[a hydrogen-like model (on r2SCAN's band mass)] orthorhombic Cd2GeAs4 (space group No. 62), interstitial F atom (remark: a hydrogen-like estimate): acceptor level position above E_v = 0.02 eV, depth of the deepest CTL from the closest band edge = 0.02 eV
[r2SCAN] monoclinic HfNb4C3NH(1 0 3) surface (space group No. 8): adsorption energy of intact NH3 (r²SCAN) = -1.23 eV
[r2SCAN] Ta2MoO6 (space group C2/m), (110) surface, ending in O over O and Ta: surface energy per unit area = 1.11 J/m2
[r2SCAN] La3Au4Al4 (space group Immm): average volume per atom = 23.0 Å³/atom
[HSE06+D3(BJ)] triclinic C20H18F2N2O4 (space group No. 2): computed E_g = 2.16 eV
[r2SCAN] Rb2K4O (space group I4/mmm): ω_p,mid/ω_p,max (principal values) = 1, solar absorptance of a flat surface = 31 %, visible light transmittance of a film 10 nm thick = 92 %, plasmonic FOM (−Re ε/Im ε) at 633 nm = 2.43, 633 nm reflectivity = 68 %, 633 nm reflectivity contrast between light polarizations = 3 points
[r2SCAN] orthorhombic Tb2BaO4 (space group No. 62), 600 K: third-order force as a percentage of the second-order force for classical thermal displacements = 22, percent 4-phonon contribution to τ⁻¹ of heat-carrying phonons = 10, coherence contribution to lattice thermal conductivity in percent = 19
[r2SCAN] SrCu2GeS4 (space group P3221): k²_max (thickness-shear mode) = 0.2 %, max. e31,f (clamped film) = 0.12 C m⁻², (e_31,f²/ε)_max = 0.14 GPa
[r2SCAN] orthorhombic Al6Cu5Pt (space group No. 71): Fermi-level DOS projected onto Pt 5d orbitals (per eV per Pt atom) = 0.11, Fermi-level DOS projected onto Cu 3d orbitals (per eV per Cu atom) = 0.051, Fermi-level DOS projected onto Al 3p orbitals (per eV per Al atom) = 0.15
[TASK] monoclinic Al2O3(0 1 0) surface (space group No. 15), 11.5-Å-thick slab: E_vac − E_VBM = 7.32 eV
[r2SCAN] tetragonal Be3Fe (space group No. 123) (remark: not the ground state): E_f = -0.12 eV/atom
[LAK] rhombohedral Ga3InP2Sb2 (space group No. 160): computed E_g = 0.00 eV
[r2SCAN+rVV10] monoclinic Bi2Sc6Sb3Te (space group No. 12): CIELAB lightness L* = 72, CIELAB red-green coordinate a* = -1, CIE 1976 b* coordinate = -1, CIELAB chroma = 1
[r2SCAN] tetragonal Ga4Mg4Sr (space group No. 137): zz component of the Sr electric-field-gradient tensor in its principal axis system = -1.44 ×10²¹ V/m², EFG asymmetry parameter η at the Sr site = 0.00, Sr quadrupolar coupling magnitude = 10.6 MHz, highest pure quadrupole resonance frequency of strontium = 1.77 MHz, zz component of the Mg electric-field-gradient tensor in its principal axis system = 0.66 ×10²¹ V/m², EFG asymmetry parameter η at the Mg site = 0.28
[r2SCAN] orthorhombic Sc2SiSb (space group No. 63): zz component of the Si electric-field-gradient tensor in its principal axis system = -2.69 ×10²¹ V/m², EFG asymmetry parameter η at the Si site = 0.60, zz component of the Sb electric-field-gradient tensor in its principal axis system = 3.51 ×10²¹ V/m², EFG asymmetry parameter η at the Sb site = 0.57, Sb quadrupolar coupling magnitude = 46.1 MHz, highest pure quadrupole resonance frequency of antimony = 13.1 MHz
[r2SCAN] hexagonal AuIr3LaB (space group No. 191): EFG asymmetry parameter η at the B site = 0.00
[r2SCAN] tetragonal ZnZrY2 (space group No. 123): zz component of the Zn electric-field-gradient tensor in its principal axis system = -1.95 ×10²¹ V/m², EFG asymmetry parameter η at the Zn site = 0.00, Zn quadrupolar coupling magnitude = 5.77 MHz, highest pure quadrupole resonance frequency of zinc = 1.73 MHz
[r2SCAN] Mn2Al9 (space group P21/c): bulk modulus B_0 = 75 GPa
[r2SCAN] orthorhombic HfCo2Ge (space group No. 63): mean local plus induced spin moment per Co atom = 1.07 μ_B
[MACE-MPA-0+D3(BJ) (machine-learned potential)] orthorhombic AgS2TaO7 (space group No. 63): E_f = -1.70 eV/atom
[HSE06 + spin-orbit coupling] K2NiF4-type ZrSr2O4, mobile electrons: absolute Seebeck coefficient S(T = 300 K) at doping level N = 1e+18 cm⁻³ = -516 μV K⁻¹, absolute Seebeck coefficient S(T = 300 K) at doping level N = 1e+19 cm⁻³ = -319 μV K⁻¹, absolute Seebeck coefficient S(T = 300 K) at doping level N = 1e+20 cm⁻³ = -130 μV K⁻¹, absolute Seebeck coefficient S(T = 300 K) at doping level N = 1e+21 cm⁻³ = -17 μV K⁻¹
[r2SCAN shifted to the HSE06 gap] tetragonal BeTe (space group No. 136): n_o(589 nm) = 2.72, refractive index along the c axis at 589 nm = 2.65; vs experiment: BeTe (F-43m): refractive index = 2.65 (at 589 nm)
[r2SCAN] SrRhCu2 (space group R3m): average volume per atom = 20.3 Å³/atom
[r2SCAN shifted to the HSE06 gap] triclinic PaLi7O6 (space group No. 1): direct absorption edge (α = 1 μm⁻¹) = 5.72 eV, computed absorption onset energy minus bandgap = 0.19 eV, direct absorption edge (α = 10 μm⁻¹) = 6.46 eV, α_dir(589 nm) = 0.00 per μm, ideal solar conversion efficiency of a 0.5 micron thick PV cell without phonon-assisted absorption = 0.0 %
[PBEsol] rhombohedral Co6Nb4Ta3(10-11) surface (space group No. 166), 8.4-Å-thick slab: surface energy per unit area = 3.16 J/m2
[r2SCAN] tetragonal AuCuPd4 (space group No. 123): bulk modulus B_0 = 176 GPa
[r2SCAN] monoclinic KCe2PaO8 (space group No. 10): energy above the convex hull = 74 meV/atom, cohesive energy of the solid = 6.35 eV/atom, mass per unit volume = 6.54 g/cc, ΔH_f (incl. SOC) = -3.201 eV/atom
[r2SCAN+rVV10] tetragonal In2MgPo4 (space group No. 121): energy above the convex hull = 0.0 meV/atom, cohesive energy of the solid = 2.82 eV/atom, mass per unit volume = 6.86 g/cc, ΔH_f (incl. SOC) = -0.326 eV/atom
[r2SCAN] orthorhombic Ni4Th3Si4 (space group No. 71): computed band gap including spin-orbit coupling = 0.00 eV
[HSE06 + spin-orbit coupling] hexagonal AuK5P2 (space group No. 194), mobile electrons: absolute Seebeck coefficient S(T = 300 K) at doping level N = 1e+18 cm⁻³ = -345 μV K⁻¹, absolute Seebeck coefficient S(T = 300 K) at doping level N = 1e+19 cm⁻³ = -160 μV K⁻¹
[r2SCAN] monoclinic Sr5Si2N6 (space group No. 15), 600 K: lattice thermal conductivity along the a axis within a single 100 nm grain = 1.1 W m⁻¹ K⁻¹, intragrain lattice thermal conductivity along b for a grain size of 100 nm = 0.97 W m⁻¹ K⁻¹, grain-interior phonon thermal conductivity parallel to c at 100 nm grain size = 1.0 W m⁻¹ K⁻¹
[r2SCAN] Zn2GeO4 (space group R-3): energy above the convex hull = 8 meV/atom, cohesive energy of the solid = 4.34 eV/atom, mass per unit volume = 4.78 g/cc; vs experiment: density = 4.823 g/cm³ (R-3)